Computed values

tetragonal AtBi3O4 (P4/mmm) by DFT-r2SCAN → cell volume V (8 atoms) 158.2 Å³
monoclinic GeMgNSr2 (P21/m) by PET-OMat-S (machine-learned potential) → cell volume V 244.6 Å³, number of formula units Z 2